Calculated properties

When orthorhombic Y5AsSe4 (Immm) is calculated with a learned potential, quasi-harmonic to first order, at constant pressure, without any electrons' part, on a structure that the potential relaxed and DFT didn't, the heat capacity at constant pressure at 300 K by a learned potential is 242 J/(mol K).
We ran r2SCAN+U on Co(VO)2(PO4)2·4H2O (P-1) and found that its vibrational entropy (50 K) is 22 J/(mol K), its vibrational entropy (100 K) is 86 J/(mol K), its vibrational entropy (200 K) is 235 J/(mol K), its vibrational entropy (298 K) is 367 J/(mol K), its vibrational entropy (600 K) is 680 J/(mol K) and its vibrational entropy (1000 K) is 961 J/(mol K).
We ran a learned potential, harmonic, at constant volume, without any electrons' part, on a structure that the potential relaxed and DFT didn't on GdCuO3 (R-3c) and found that its harmonic heat capacity at 298 K by a learned potential is 100.5 J/(mol K).
We ran r2SCAN+rVV10 on rhombohedral ordered Hg0.5Cd0.5Se (R3m) and found that its energy above hull is 16 meV/atom, its cohesive energy is 2.34 eV/atom, its states at Fermi level is 0.002 per eV per atom, its unenhanced Sommerfeld coefficient is 0.008 mJ/(mol K²), its density is 6.81 g/cm³ and its formation energy with spin-orbit coupling is -0.480 eV/atom.
We ran r2SCAN+rVV10 on hexagonal chromium molybdenum selenide CrMoSe4 (P-6m2) and found that its isochoric heat capacity (50 K) is 33.0 J/(mol K), its isochoric heat capacity (100 K) is 82.8 J/(mol K), its isochoric heat capacity (200 K) is 125.4 J/(mol K), its isochoric heat capacity (298 K) is 138.0 J/(mol K), its isochoric heat capacity (600 K) is 146.4 J/(mol K) and its isochoric heat capacity (1000 K) is 148.8 J/(mol K).
We ran PBEsol+DMFT on the (10-10) surface of Ti3IrCo2 (P-3m1) (3.7 Å film) and found that its electronic heat capacity coefficient γ is 18.450 mJ/(mol K²).
We ran PET-OMAD-S (machine-learned potential) on rhombohedral ordered Mg2Si0.5Ge0.5 (R-3m) and found that its lowest optical phonon at the zone centre (negative if imaginary) is 97.63 cm⁻¹, its mean linear thermal expansion coefficient at 300 K is 15.43 10⁻⁶/K, its thermal expansion coefficient across the c axis at 300 K is 15.46 10⁻⁶/K, its thermal expansion coefficient along the c axis at 300 K is 15.38 10⁻⁶/K, its mean Grüneisen parameter at 300 K is 1.310 and its heat capacity at constant pressure at 300 K is 69.90 J/(mol K).
We ran r2SCAN on NbFeCo (Imma) and found that its energy above hull is 93 meV/atom, its cohesive energy is 5.33 eV/atom, its states at Fermi level is 0.82 per eV per atom, its unenhanced Sommerfeld coefficient is 5.79 mJ/(mol K²) and its density is 8.54 g/cm³.
We ran r2SCAN on monoclinic rhodium tin arsenide Rh4SnAs3 (Pm) and found that its energy above hull is 32 meV/atom, its cohesive energy is 4.74 eV/atom, its states at Fermi level is 0.42 per eV per atom, its unenhanced Sommerfeld coefficient is 8.00 mJ/(mol K²), its density is 9.63 g/cm³ and its formation energy with spin-orbit coupling is -0.527 eV/atom.
We ran r2SCAN on hexagonal MgPtGa intermetallic (P-62m) and found that its energy above hull is 23 meV/atom, its cohesive energy is 4.17 eV/atom, its states at Fermi level is 0.29 per eV per atom, its unenhanced Sommerfeld coefficient is 2.04 mJ/(mol K²), its density is 9.50 g/cm³ and its formation energy with spin-orbit coupling is -0.737 eV/atom.
When tetragonal Hf2MoPb intermetallic (P4/mmm) is calculated with PBEsol+DMFT, the electronic heat capacity coefficient γ is 4.276 mJ/(mol K²).
When tetragonal yttrium cobalt germanide YCo2Ge2 (I4/mmm) is calculated with PBEsol+DMFT, the electronic heat capacity coefficient γ is 9.415 mJ/(mol K²).
We ran r2SCAN on glassy NiSiP (atomic ratio Ni:Si:P = 71:6:23) (remark: a learned potential made the glass) and found that its vibrational entropy at 300 K is 3.36 k_B per atom and its zero-point energy is 42.0 meV/atom.
We ran r2SCAN on monoclinic LaYIr intermetallic (C2/m) and found that its energy above hull is 45 meV/atom, its cohesive energy is 5.74 eV/atom, its states at Fermi level is 1.05 per eV per atom, its unenhanced Sommerfeld coefficient is 7.41 mJ/(mol K²), its density is 8.65 g/cm³ and its formation energy with spin-orbit coupling is -0.671 eV/atom.
When tetragonal yttrium scandium phosphide YScP2 (P4/mmm) is calculated with PBEsol, the mean linear thermal expansion coefficient at 300 K is 9.634 10⁻⁶/K, the mean Grüneisen parameter at 300 K is 1.494, the heat capacity at constant pressure at 300 K is 91.00 J/(mol K) and the entropy at 298.15 K is 103.04 J/(mol K).
When La–Al–O–N glass (27.7 at.% La, 17.7 at.% Al, 27.9 at.% O and 26.8 at.% N) is calculated with r2SCAN+rVV10 (remark: a learned potential made the glass), the vibrational entropy at 300 K is 2.66 k_B per atom and the zero-point energy is 64.2 meV/atom.
We ran r2SCAN on tetragonal BaMgPF (P4/nmm) and found that its lowest optical phonon at the zone centre (negative if imaginary) is 77.38 cm⁻¹, its mean linear thermal expansion coefficient at 300 K is 13.88 10⁻⁶/K, its mean Grüneisen parameter at 300 K is 1.260, its heat capacity at constant pressure at 300 K is 92.56 J/(mol K) and its entropy at 298.15 K is 118.52 J/(mol K).
When tetragonal europium nickel arsenide EuNi2As2 (I4/mmm) is calculated with r2SCAN, the isochoric heat capacity (50 K) is 45.0 J/(mol K), the isochoric heat capacity (100 K) is 86.5 J/(mol K), the isochoric heat capacity (200 K) is 112.5 J/(mol K), the isochoric heat capacity (298 K) is 119.0 J/(mol K), the isochoric heat capacity (600 K) is 123.0 J/(mol K) and the isochoric heat capacity (1000 K) is 124.0 J/(mol K).
When Au4Si (I-42m) is calculated with r2SCAN, the energy above hull is 0.0 meV/atom, the cohesive energy is 3.69 eV/atom, the states at Fermi level is 0.10 per eV per atom, the unenhanced Sommerfeld coefficient is 1.15 mJ/(mol K²), the density is 15.03 g/cm³ and the formation energy with spin-orbit coupling is -0.024 eV/atom.
We ran PBEsol+DMFT on the (110) facet of tetragonal TiAg2Al intermetallic (P4/mmm) (film thickness 6.3 Å) and found that its electronic heat capacity coefficient γ is 25.288 mJ/(mol K²).
When rhombohedral Mg2Pt3Sn2 intermetallic (R3m) is calculated with r2SCAN, the energy above hull is 42 meV/atom, the cohesive energy is 4.56 eV/atom, the states at Fermi level is 0.38 per eV per atom, the unenhanced Sommerfeld coefficient is 6.23 mJ/(mol K²), the density is 11.19 g/cm³ and the formation energy with spin-orbit coupling is -0.668 eV/atom.
When Ba2InHfO6 (Fm-3m) is calculated with r2SCAN, the energy above hull is 67 meV/atom, the cohesive energy is 5.82 eV/atom, the states at Fermi level is 0.55 per eV per atom, the unenhanced Sommerfeld coefficient is 13.1 mJ/(mol K²), the density is 7.38 g/cm³ and the formation energy with spin-orbit coupling is -2.832 eV/atom.
When YFeB (P4/nmm) is calculated with PBEsol+DMFT (remark: doubtful: the result may owe much to the strain of another method's geometry), the electronic heat capacity coefficient γ is 17.610 mJ/(mol K²).
When amorphous B63Si20Ba17 oxide is calculated with r2SCAN+rVV10 (remark: a learned potential made the glass), the vibrational entropy at 300 K is 1.88 k_B per atom and the zero-point energy is 112 meV/atom.
When orthorhombic Zr5Si2P2 (Cmce) is calculated with r2SCAN, the energy above hull is 0.0 meV/atom, the cohesive energy is 6.17 eV/atom, the states at Fermi level is 0.29 per eV per atom, the unenhanced Sommerfeld coefficient is 6.21 mJ/(mol K²) and the density is 5.78 g/cm³.
We ran r2SCAN on cubic ZrCo4Cu intermetallic (F-43m) and found that its energy above hull is 57 meV/atom, its cohesive energy is 4.85 eV/atom, its states at Fermi level is 1.02 per eV per atom, its unenhanced Sommerfeld coefficient is 14.46 mJ/(mol K²) and its density is 8.49 g/cm³.
When tetragonal gadolinium iron boride GdFe2B2 (I4/mmm) is calculated with r2SCAN, the cohesive energy is 5.45 eV/atom, the states at Fermi level is 0.33 per eV per atom, the unenhanced Sommerfeld coefficient is 3.85 mJ/(mol K²) and the density is 7.85 g/cm³.
We ran r2SCAN, harmonic, at constant volume on rhombohedral cobalt gallium germanide Co4GaGe3 (R3) and found that its harmonic heat capacity at 298 K by r2SCAN is 184.0 J/(mol K).
When an ultrathin sheet of monoclinic CuClI (C2/m) (thickness of 2 layers) is calculated with PBEsol+DMFT, the electronic heat capacity coefficient γ is 4.173 mJ/(mol K²).
When orthorhombic La2YPt2AgIn3 (Amm2) is calculated with r2SCAN, the energy above hull is 16 meV/atom, the cohesive energy is 4.63 eV/atom, the states at Fermi level is 0.47 per eV per atom, the unenhanced Sommerfeld coefficient is 9.99 mJ/(mol K²), the density is 9.39 g/cm³ and the formation energy with spin-orbit coupling is -0.907 eV/atom.
We ran r2SCAN on rhombohedral palladium titanium fluoride PdTiF6 (R-3) and found that its vibrational entropy (50 K) is 16.8 J/(mol K), its vibrational entropy (100 K) is 56.8 J/(mol K), its vibrational entropy (200 K) is 134.4 J/(mol K), its vibrational entropy (298 K) is 196.0 J/(mol K), its vibrational entropy (600 K) is 321.6 J/(mol K) and its vibrational entropy (1000 K) is 420.0 J/(mol K).
We ran r2SCAN on tetragonal Pt5GaSn intermetallic (P4/mmm) and found that its energy above hull is 50 meV/atom, its cohesive energy is 5.35 eV/atom, its states at Fermi level is 0.45 per eV per atom, its unenhanced Sommerfeld coefficient is 7.42 mJ/(mol K²), its density is 16.85 g/cm³ and its formation energy with spin-orbit coupling is -0.379 eV/atom.